Calculated properties

The (01-12) surface of Ni3Tl2S2 (R-3m) (ending in S over 2 Ni) was studied in r2SCAN, where its WF equals 5.56 eV. A (010)-oriented film of MoPt2Si2Ge (thickness t ≈ 9 Å (ordered-cell indices), V substitution at the outermost Si sites) was studied in optB88-vdW, where its WF equals 3.91 eV. Within r2SCAN, Ca3ScAl8(10-11) surface (R3m, rhombohedral) (Al termination above Ca, 3 Al and Sc) is found to have a WF of 3.54 eV. Mg6Pd(0 0 1) surface (Cmcm, orthorhombic) (half a layer of Mg termination above 2 Mg) was studied in r2SCAN, where its WF equals 3.74 eV. Within r2SCAN, the (100) surface of Ca3YV4O12 (Pm) (ending in 2 O over O, CaYV2, O, 2 O, 2 O and O) is found to have a WF of 3.68 eV. GdV2Al20(1 0 0) surface (Fd-3m, cubic) (2 Al termination above GdAl4) was studied in r2SCAN, where its WF equals 4.18 eV. Within r2SCAN, IrIn3(1 0 0) surface (P42/mnm, tetragonal) (IrIn2 termination above IrIn2) is found to have a WF of 3.94 eV. Within r²SCAN+rVV10, FePt5Zn4(1 1 0) surface (P4/mmm, tetragonal) (6.0 Å slab) is found to have a WF of 4.91 eV.